Simulation summary

monoclinic Ba3AgTa2O9 (space group C2/m) was studied in r2SCAN, where its theoretical smallest direct gap equals 0.71 eV and its theoretical E_gap with SO coupling equals 0.53 eV. monoclinic C10H12BrNO2 (space group P21) was studied in r²SCAN+rVV10, where its formation enthalpy equals -0.22 eV atom⁻¹.